DFT results

Compound; Space group; Functional; Remark; Result
EuGeN2; P3m1; SevenNet-l3i5 (machine-learned potential); doubtful: it relaxed to a cell whose proportions differ from the given one's by over 8%; "unit cell volume (4 atoms) 62.03 Å³; volume per atom 15.51 Å³"
defect chalcopyrite ZnGa2S4; -; PET-OMat-S (machine-learned potential); -; cell volume (14 atoms) 303.0 Å³
calcium palladium oxide (Ca2PdO4); Cmmm; DFT (r2SCAN); -; "volume of the conventional unit cell (14 atoms) 199.8 Å³; volume per atom 14.27 Å³"
La2SbSe; P4/mmm; DFT (r2SCAN); -; "unit cell volume (4 atoms) 128.1 Å³; volume per atom 32.03 Å³"
LaSb2; P21/c; SevenNet-0 (machine-learned potential); doubtful; "unit-cell volume (12 atoms) 369.0 Å³; volume per atom 30.75 Å³"
Y-Ga compound YGa2; P6/mmm; DFT (r2SCAN); -; "cell volume 62.46 Å³; number of atoms in the cell 3; volume per atom 20.82 Å³"
Ca2GaGeN; P21/m; DFT (r2SCAN); -; "volume of the unit cell 201.8 Å³; number of formula units Z 2"
CsPH2; P21/m; DFT (r2SCAN); -; "unit cell volume 213.2 Å³; number of atoms in the cell 8; volume per atom 26.65 Å³"
ruthenium iridium oxide (RuIr3O8); Immm; DFT-PBEsol; -; "cell volume 251.7 Å³; number of atoms in the cell 24"
BaIrGe3; I4mm; DFT (r2SCAN); -; "cell volume V 213.4 Å³; number of formula units Z 2; volume per atom 21.34 Å³"
yttrium zirconium phosphide (Y2ZrP3); I4/mmm; hybrid DFT (HSE06); -; "cell volume 251.2 Å³; number of formula units Z 2"
titanium nickel silicide (TiNiSi2); Pmmn; DFT-PBEsol; -; "unit cell volume (Z = 2) 104.1 Å³; volume per atom 13.01 Å³"
zirconium iron nickel silicide (ZrFeNiSi2); I-4m2; MACE-MPA-0 (machine-learned potential); -; unit-cell volume (10 atoms) 138.2 Å³
orthorhombic MgGeN2; Pna21; DFT-PBEsol; -; "volume of the unit cell 188.6 Å³; number of formula units Z 4; volume per atom 11.79 Å³"
MgZnHfTiN4; P2/m; N12; -; "conventional cell volume 81.36 Å³; number of formula units Z 1; volume per atom 10.17 Å³"
BeAt2; C2/c; PET-MAD-S 1.6+D3(BJ) (machine-learned potential); -; "cell volume (12 atoms) 429.8 Å³; volume per atom 35.82 Å³"